Calculated properties

r2SCAN meta-GGA gives Te4O9 in R-3 an electronic permittivity of 4.65.
r2SCAN meta-GGA predicts that NaO₈Pa₂Ta in I4̄2m has an electronic permittivity of 5.10.
r2SCAN meta-GGA predicts that Y2Zr3O9 in P1 has an electronic permittivity of 4.51, a lowest optical vibration at Γ of 89 cm⁻¹, a highest vibration at Γ, with the longitudinal shift of 738 cm⁻¹ and a mean frequency of the polar vibrations of 164 cm⁻¹.
r2SCAN meta-GGA gives Ho2ZnTiO6 in Pmc21 an electronic permittivity of 4.24, a lowest optical vibration at Γ of 68 cm⁻¹, a highest vibration at Γ, with the longitudinal shift of 794 cm⁻¹ and a mean frequency of the polar vibrations of 225 cm⁻¹.
r2SCAN meta-GGA gives MoO₁₂Rb₆W₂ in C2/m an electronic permittivity of 2.56, a lowest optical vibration at Γ of 39 cm⁻¹ and a highest vibration at Γ, with the longitudinal shift of 937 cm⁻¹.
r2SCAN meta-GGA gives bismuth oxide in P3̄m1 an electronic permittivity of 7.67, a lowest optical vibration of -62 cm⁻¹ and a highest vibration at Γ, with the longitudinal shift of 509 cm⁻¹.
HSE06 hybrid DFT gives K₂O₂STi in C2/c an electronic permittivity of 3.43, a lowest optical vibration at Γ of 63 cm⁻¹ and a highest vibration at Γ, with the longitudinal shift of 750 cm⁻¹.
r2SCAN meta-GGA predicts that KPt₂S₃ in R3̄m has an electronic permittivity of 7.69.
r2SCAN meta-GGA gives BeGa₂Te₄ in I4̄ an electronic permittivity of 8.98.
r2SCAN meta-GGA gives KO₉TaW₂ in Cm an electronic permittivity of 4.52, a lowest optical vibration of 48 cm⁻¹, a highest vibration at Γ, with the longitudinal shift of 987 cm⁻¹, a largest principal refractive index of 2.17 and a largest principal Born charge of Ta of 10.08 e.
r2SCAN meta-GGA gives NbO₁₅P₅ in C2 an electronic permittivity of 2.75, a lowest optical vibration of 47 cm⁻¹, a highest vibration at Γ, with the longitudinal shift of 1388 cm⁻¹ and a polar coupling factor 1/ε∞ − 1/ε0 of 0.210.
r2SCAN meta-GGA predicts that AgBSe₂ in I4̄2d has an electronic permittivity of 8.11.